At the MACE-MPA-0 (machine-learned potential) level, SrRh2O6 in P-31m shows a unit cell volume (9 atoms) of 129.4 Å³ and a volume per atom of 14.38 Å³. According to PBEsol, H2Hg2SiO5 in Imm2 has a unit cell volume (40 atoms) of 580.1 Å³ and a volume per atom of 14.50 Å³. At the r2SCANh level, scheelite-type PbWO4 in I4_1/a shows a unit cell volume of 359.8 Å³ and a number of atoms in the cell of 24. According to r2SCAN+U, K3Cu2MnCl9 in P-3m1 has a unit cell volume (Z = 1) of 346.9 Å³. According to rVV10, C12H8AgN5O3 in C2 has a unit cell volume of 627.0 Å³ and a number of atoms in the cell of 58. According to rVV10, 2H-WSe2 has a unit cell volume (Z = 2) of 128.3 Å³ and a volume per atom of 21.38 Å³. At the r2SCAN level, Ba2RhGa3 in P6_3/mmc shows a unit cell volume of 294.4 Å³ and a number of formula units Z of 2. At the HSE06 level, CaPdGa2Sn in I4mm shows a unit cell volume of 212.1 Å³ and a number of formula units Z of 2.